Calculations on P-62m Pd2Si(0001) on P63/mmc WS2(0001) with r²SCAN+rVV10 yield a shortest nearest-neighbour distance across the interface of 2.42 Å and an interface dipole potential step ΔV of 0.18 eV.